We ran r²SCAN+rVV10 with HSE06 band edges on P6/mmm LaZn5(10-10) on C2/c Ba2ZnO3(001) (remark: this method failed a lab check: a barrier's change between two metals on one substrate) and found that its Schottky barrier Φn is 0.846 eV and its Schottky barrier Φp is 3.62 eV.

We ran r²SCAN with HSE06 band edges on a zirconium contact on β-Ga2O3(010) (remark: this method failed its lab check) and found that its Schottky barrier Φn is 0.20 eV and its Schottky barrier Φp is 3.99 eV.

We ran r²SCAN+rVV10 with HSE06 band edges on Pnnm PtGe2(010) on R-3m AgInO2(01-12) (remark: this method failed a lab check: a barrier's change between two metals on one substrate) and found that its Schottky barrier Φn is -0.02 eV and its Schottky barrier Φp is 1.64 eV.

When a magnesium contact on Cd2SeTe(110) is calculated with r²SCAN with HSE06 band edges (remark: this method failed a lab check: a barrier's change between two contacts on one III–V crystal; this method failed a lab check: a barrier's change between two nitrides or other such compounds on Si or Ge), the Schottky barrier Φn is -0.373 eV and the Schottky barrier Φp is 1.47 eV.

When a pentavanadium trisilicide contact on SiGe(110) is calculated with r²SCAN with HSE06 band edges, the Schottky barrier Φn is 0.646 eV and the Schottky barrier Φp is 0.388 eV.

We ran r²SCAN+rVV10 with HSE06 band edges on a hexagonal titanium(10-11)/orthorhombic InGaN2(100) [wurtzite (11-20)] Schottky contact (remark: this method failed a lab check: a barrier's change between two metals on one substrate) and found that its Schottky barrier Φn is -0.31 eV and its Schottky barrier Φp is 1.91 eV.

We ran r²SCAN with HSE06 band edges on Hf5Si3 on Si(001), with segregated Te (remark: this method failed its lab check) and found that its Schottky barrier Φn is 0.27 eV and its Schottky barrier Φp is 0.85 eV.

We ran r²SCAN with HSE06 band edges on a NbAu2 contact on 4H-SiC(000-1) (remark: this method failed its lab check) and found that its Schottky barrier Φn is 1.44 eV and its Schottky barrier Φp is 1.70 eV.

We ran r²SCAN+rVV10 with HSE06 band edges on I-42m V3S(100) on Pnma GeS(100) (remark: this method failed a lab check: a barrier's change between two metals on one substrate) and found that its Schottky barrier Φn is 0.40 eV and its Schottky barrier Φp is 1.29 eV.

When a zirconium disilicide contact on InAlP2(110) is calculated with r²SCAN with HSE06 band edges (remark: this method failed a lab check: a barrier's change between two contacts on one III–V crystal; this method failed a lab check: a barrier's change between two nitrides or other such compounds on Si or Ge), the Schottky barrier Φn is 0.923 eV and the Schottky barrier Φp is 1.31 eV.

We ran r²SCAN with HSE06 band edges on a dinickel boride contact on silicon(110) (remark: this method failed its lab check) and found that its Schottky barrier Φn is 0.57 eV and its Schottky barrier Φp is 0.55 eV.

When a-Y0.8Ti0.2O1.16N0.29 in contact with gallium nitride is calculated with r²SCAN with hybrid band edges (remark: a learned potential made the glass; this method failed a lab check: barrier for electrons), the electron injection barrier is 1.43 eV.

We ran r²SCAN+rVV10 with HSE06 band edges on scandium(0001) on yttrium fluoride (001) and found that its Schottky barrier Φn is 2.68 eV.

When a-Tb2O3 in contact with ML tungsten diselenide is calculated with r²SCAN with hybrid band edges (remark: a learned potential made the glass; this method failed its lab check; 4f levels left out), the electron injection barrier is 2.622 eV and the hole injection barrier is 0.774 eV.

When NiSi0.5Ge0.5(10-1)/Si0.5Ge0.5(111) interface with B substituted for Ge or Si (2D concentration of 1.88×10¹⁴ atoms per cm²) is calculated with r²SCAN (remark: the Fermi level reaches a band edge; an idealized interface; this method failed its lab check), the n-type Schottky barrier height is 0.66 eV and the valence-band Schottky barrier is -0.06 eV.

When P-6m2 MoP(10-11) on P-3m1 MgCl2(0001) is calculated with r²SCAN+rVV10 with HSE06 band edges (remark: this method failed a lab check: a barrier's change between two metals on one substrate), the Schottky barrier Φn is 1.35 eV and the Schottky barrier Φp is 5.65 eV.